According to DFT (r2SCAN), HfTiCo2Sb2 in Pm has an E above hull of 9 meV per atom, a cohesive energy Ec of 4.93 eV per atom, a density of 9.29 g/cm^3 and a spin-orbit-corrected formation energy per atom of -0.665 eV per atom. At the DFT (r2SCAN) level, V_Li (q = 0) in monoclinic trilithium tantalate in P2/c (site 2e at 0 0.11 0.25, Li-rich) shows a ΔEf of 5.23 eV. At the hybrid DFT (HSE06) level, Mg2Hg2S3Se in R3m shows a computed lowest direct bandgap of 1.151 eV. At the r2SCAN+rVV10 level, orthorhombic Tl₂PbBr₄ in Pbam shows a me* of 0.60 mₑ. At the hybrid DFT (HSE06) level, tetragonal CsNaSb in I4/mmm shows a computed bandgap of 0.48 eV. According to r2SCAN+rVV10, monoclinic Sr₄AsSe₂I in P2/m has a computed minimum vertical band gap in the presence of SOC of 0.80 eV. According to DFT (r2SCAN), cubic SrF2 in Fm-3m has a me* of 0.53 mₑ. According to hybrid DFT (HSE06), a tetragonal LiBeAs(100) slab in P4/nmm (outermost layer a half-occupied layer of LiBeAs, subsurface LiBeAs, from the bulk band edges) has a surface ionization potential (IP) of 4.57 eV.